* CsLiMn<sub>2</sub>P<sub>2</sub> (P4/nmm, tetragonal): r²SCAN+rVV10 conventional cell volume 254.2 Å³, number of atoms in the cell 12
* Al<sub>6</sub>Cu<sub>5</sub>Rh (Pmmm, orthorhombic): r2SCAN unit cell volume (Z = 1) 155.6 Å³
* Cr6FeNi5 (Immm): PBEsol cell volume (24 atoms) 271.9 Å³
* AlCrCu<sub>2</sub>Ni<sub>4</sub> (I4/mmm, tetragonal): PBE unit cell volume 186.4 Å³, number of formula units Z 2, volume per atom 11.65 Å³
* Cl<sub>8</sub>Ga<sub>2</sub>LiNa (I-4m2, tetragonal): r²SCAN+rVV10 unit cell volume 607.2 Å³, number of atoms in the cell 24
* In7Ge5 (Pmm2): r²SCAN+SOC cell volume V (12 atoms) 279.9 Å³
* monoclinic InSe (C2/m): revPBE+D3(BJ) volume of the unit cell 202.7 Å³, number of atoms in the cell 8
* Ag (Fm-3m): GFN1-xTB (tight binding) unit cell volume 75.70 Å³, number of atoms in the cell 4
* Cu2CdGeSe3S (P1): PBEsol unit-cell volume 174.6 Å³, number of formula units Z 1, volume per atom 21.83 Å³
* N<sub>3</sub>Sr<sub>2</sub>W (P-1, triclinic): r2SCAN cell volume 207.5 Å³, number of formula units Z 2
* TiNbGe4 (F222): WC cell volume V 378.7 Å³, number of formula units Z 4, volume per atom 15.78 Å³
* Al<sub>2</sub>O<sub>6</sub>SrZr (R32, rhombohedral): rigid-ion Morse (force field) cell volume V (hexagonal axes) 311.9 Å³, number of atoms in the cell 30